Simulation summary

r2SCAN+rVV10 run on amorphous silicon aluminum oxynitride (Si0.54Al0.46O0.867N0.602) (remark: a learned potential made the glass) finished: phonon contribution to the entropy at 300 K = 1.46 k_B per atom, zero-point energy per atom = 101 meV atom⁻¹
r2SCAN+rVV10 run on amorphous Se0.5Te0.33Ge0.17 (remark: a learned potential made the glass) finished: phonon contribution to the entropy at 300 K = 5.34 k_B per atom, zero-point energy per atom = 23.8 meV atom⁻¹
r2SCAN+rVV10 run on amorphous Hf0.89Ta0.11Ox (remark: a learned potential made the glass) finished: phonon contribution to the entropy at 300 K = 2.44 k_B per atom, zero-point energy per atom = 68.1 meV atom⁻¹
r2SCAN+rVV10 run on amorphous Hf0.65Nb0.35Ox (remark: a learned potential made the glass) finished: phonon contribution to the entropy at 300 K = 2.36 k_B per atom, zero-point energy per atom = 69.7 meV atom⁻¹
r2SCAN+rVV10 run on amorphous silicon calcium oxynitride (Si0.71Ca0.29O0.437N0.849) (remark: a learned potential made the glass) finished: phonon contribution to the entropy at 300 K = 1.64 k_B per atom, zero-point energy per atom = 97.2 meV atom⁻¹
r2SCAN+rVV10 run on amorphous Te0.51Si0.29In0.2 (remark: a learned potential made the glass) finished: phonon contribution to the entropy at 300 K = 5.09 k_B per atom, zero-point energy per atom = 28.8 meV atom⁻¹
r2SCAN+rVV10 run on amorphous Se0.83Ag0.17 (remark: a learned potential made the glass) finished: phonon contribution to the entropy at 300 K = 5.46 k_B per atom, zero-point energy per atom = 22.2 meV atom⁻¹
r2SCAN+rVV10 run on amorphous In0.9Mg0.1Ox (remark: a learned potential made the glass) finished: phonon contribution to the entropy at 300 K = 2.66 k_B per atom, zero-point energy per atom = 60.5 meV atom⁻¹
r2SCAN+rVV10 run on amorphous silicon aluminum calcium oxynitride (Si0.69Al0.17Ca0.14O1.183N0.394) (remark: a learned potential made the glass) finished: phonon contribution to the entropy at 300 K = 1.64 k_B per atom, zero-point energy per atom = 99.4 meV atom⁻¹
r2SCAN+rVV10 run on amorphous Ga24Sb18Se58 (remark: a learned potential made the glass) finished: phonon contribution to the entropy at 300 K = 4.88 k_B per atom, zero-point energy per atom = 25.9 meV atom⁻¹
r2SCAN+rVV10 run on amorphous silicon strontium zirconium oxynitride (Si0.51Sr0.3Zr0.19O1.258N0.295) (remark: a learned potential made the glass) finished: phonon contribution to the entropy at 300 K = 2.15 k_B per atom, zero-point energy per atom = 84.3 meV atom⁻¹
r2SCAN+rVV10 run on amorphous In0.61Mg0.2Zn0.19Ox (remark: a learned potential made the glass) finished: phonon contribution to the entropy at 300 K = 2.61 k_B per atom, zero-point energy per atom = 61.1 meV atom⁻¹
r2SCAN+rVV10 run on amorphous hafnium aluminum silicon oxynitride (Hf0.68Al0.17Si0.15O0.766N0.766) (remark: a learned potential made the glass) finished: phonon contribution to the entropy at 300 K = 2.19 k_B per atom, zero-point energy per atom = 77.6 meV atom⁻¹
r2SCAN+rVV10 run on amorphous hafnium yttrium zirconium oxynitride (Hf0.67Y0.19Zr0.14O0.818N0.725) (remark: a learned potential made the glass) finished: phonon contribution to the entropy at 300 K = 2.50 k_B per atom, zero-point energy per atom = 66.0 meV atom⁻¹
r2SCAN+rVV10 run on amorphous Ti0.6Al0.4Ox (remark: a learned potential made the glass) finished: phonon contribution to the entropy at 300 K = 1.84 k_B per atom, zero-point energy per atom = 81.3 meV atom⁻¹
r²SCAN run on amorphous Ni0.54N0.27Zr0.19 (remark: a learned potential made the glass; the alloy has partly unmixed) finished: phonon contribution to the entropy at 300 K = 3.13 k_B per atom, zero-point energy per atom = 49.6 meV atom⁻¹
r2SCAN+rVV10 run on amorphous Te0.6As0.35Se0.05 (remark: a learned potential made the glass) finished: phonon contribution to the entropy at 300 K = 5.70 k_B per atom, zero-point energy per atom = 20.4 meV atom⁻¹
r2SCAN+rVV10 run on amorphous silicon aluminum oxynitride (Si0.89Al0.11O1.076N0.579) (remark: a learned potential made the glass) finished: phonon contribution to the entropy at 300 K = 1.46 k_B per atom, zero-point energy per atom = 106 meV atom⁻¹
r2SCAN+rVV10 run on amorphous La59Hf41 oxynitride with 28% N (remark: a learned potential made the glass) finished: phonon contribution to the entropy at 300 K = 2.96 k_B per atom, zero-point energy per atom = 55.8 meV atom⁻¹
r2SCAN+rVV10 run on amorphous Ta0.85W0.15Ox (remark: a learned potential made the glass) finished: phonon contribution to the entropy at 300 K = 2.50 k_B per atom, zero-point energy per atom = 72.0 meV atom⁻¹
r2SCAN+rVV10 run on amorphous Sn0.31Ge0.28In0.22Ga0.19Ox (remark: a learned potential made the glass) finished: phonon contribution to the entropy at 300 K = 2.37 k_B per atom, zero-point energy per atom = 70.8 meV atom⁻¹
r2SCAN+rVV10 run on amorphous Zr0.5Ti0.33W0.17Ox (remark: a learned potential made the glass) finished: phonon contribution to the entropy at 300 K = 2.24 k_B per atom, zero-point energy per atom = 72.0 meV atom⁻¹
r²SCAN run on amorphous Ca0.54Ti0.21Zr0.18Ni0.07 (remark: a learned potential made the glass; the alloy has partly unmixed) finished: phonon contribution to the entropy at 300 K = 4.75 k_B per atom, zero-point energy per atom = 24.9 meV atom⁻¹
r2SCAN+rVV10 run on amorphous SiNH (atomic ratio Si:N:H = 65:25:10, ρ = 2.243 g/cm³) (remark: a learned potential made the glass) finished: phonon contribution to the entropy at 300 K = 1.80 k_B per atom, zero-point energy per atom = 94.9 meV atom⁻¹
r2SCAN+rVV10 run on amorphous Hf0.68Ta0.32Ox (remark: a learned potential made the glass) finished: phonon contribution to the entropy at 300 K = 2.41 k_B per atom, zero-point energy per atom = 69.6 meV atom⁻¹
r²SCAN run on amorphous Zr0.67W0.33 (remark: a learned potential made the glass; some cells are partly ordered) finished: phonon contribution to the entropy at 300 K = 4.71 k_B per atom, zero-point energy per atom = 24.6 meV atom⁻¹
r2SCAN+rVV10 run on amorphous Al0.58Si0.25Ti0.11La0.06Ox (remark: a learned potential made the glass) finished: phonon contribution to the entropy at 300 K = 1.74 k_B per atom, zero-point energy per atom = 90.8 meV atom⁻¹
r2SCAN+rVV10 run on amorphous Ge26Te40Se34 (remark: a learned potential made the glass) finished: phonon contribution to the entropy at 300 K = 5.32 k_B per atom, zero-point energy per atom = 24.1 meV atom⁻¹
r²SCAN run on amorphous Cu75Zr25 (remark: a learned potential made the glass; some cells are partly ordered) finished: phonon contribution to the entropy at 300 K = 4.26 k_B per atom, zero-point energy per atom = 28.8 meV atom⁻¹
r2SCAN+rVV10 run on amorphous silicon aluminum oxynitride (Si0.79Al0.21O0.74N0.77) (remark: a learned potential made the glass) finished: phonon contribution to the entropy at 300 K = 1.38 k_B per atom, zero-point energy per atom = 106 meV atom⁻¹
r²SCAN run on amorphous Co0.71B0.22Zr0.07 (remark: a learned potential made the glass) finished: phonon contribution to the entropy at 300 K = 3.03 k_B per atom, zero-point energy per atom = 49.6 meV atom⁻¹
r2SCAN+rVV10 run on amorphous Si61B39 oxynitride with 23% N (remark: a learned potential made the glass) finished: phonon contribution to the entropy at 300 K = 1.50 k_B per atom, zero-point energy per atom = 116 meV atom⁻¹